Simulation summary

r2SCAN predicts that NaLaCu$_2$P$_2$ (P$\bar{3}$m1) has a theoretical E$_g$ of 0.00 eV.

r2SCAN predicts that Ni$_4$AuGa (C2/m) has a formation energy of -0.08 eV/atom.

r2SCAN+U shifted to the HSE06 gap predicts that CoPaF$_6$ (R$\bar{3}$) has a direct optical absorption onset E$_{onset}$ at 1 μm⁻¹ of 6.05 eV, a theoretical absorption onset energy minus bandgap of 2.95 eV, a direct optical absorption onset E$_{onset}$ at 10 μm⁻¹ of 6.12 eV, a direct absorption coefficient at 589 nm of 0.00 per μm and a η$_{max}$ of an ideal 0.5 μm thick solar cell (direct transitions only) of 0.0 %.

r2SCAN+rVV10 predicts that C$_6$H$_8$O$_4$ (P1) has a conduction-band density-of-states effective mass of 4.3 m0, a conduction-band effective DOS at 300 K of 2.3e+20 cm⁻³, an energy separation between the two lowest conduction bands of 2.79 eV, a hole effective mass of 7.6 m0, a m$_h$* (DOS) of 6.8 m0 and a hole effective density of states (Nv) at 300 K of 4.4e+20 cm⁻³.

r2SCAN predicts that BaIn$_2$O$_4$ (P2$_1$/m) has a phonon free energy F$_{ph}$(50 K) of 52 meV per atom, a phonon free energy F$_{ph}$(100 K) of 50 meV per atom, a phonon free energy F$_{ph}$(200 K) of 38 meV per atom, a phonon free energy F$_{ph}$(298 K) of 17 meV per atom, a phonon free energy F$_{ph}$(600 K) of -85 meV per atom and a phonon free energy F$_{ph}$(1000 K) of -277 meV per atom.

r2SCAN gives Sr$_2$ScCrAsO$_3$ (P4/nmm) a modulus of elasticity in shear of 49.8 GPa and a Young's modulus of elasticity of 126 GPa.

r2SCAN predicts that VCuZn (Cmme) has an absorptive part of the interband relative permittivity at 3 eV of 19 and an absorptive part of the interband relative permittivity at 5 eV of 7.9.

r2SCAN predicts that Lu$_2$Co$_7$ (R$\bar{3}$m) has a magnetization of 0.99 T.